First-principles data

SrNiF6 (strontium nickel fluoride) (space group R-3m) | r²SCAN+U | mass density: 4.48 g/cm3
MnF6 (manganese fluoride) (space group P-1) | r²SCAN+U+rVV10 | mass density: 3.34 g/cm3